Computed values

[r2SCAN+U] trigonal BiMnO6Sb (P-31c): frequency of the highest phonon mode = 696 cm^-1, phonon band center = 371 cm^-1, Θ_D from the first moment of the phonon DOS = 711 K, widest phononic band gap = 59 cm^-1, zero-point energy (ZPE) = 68.9 meV per atom, specific isochoric heat capacity c_v at T = 298 K = 0.348 J g⁻¹ K⁻¹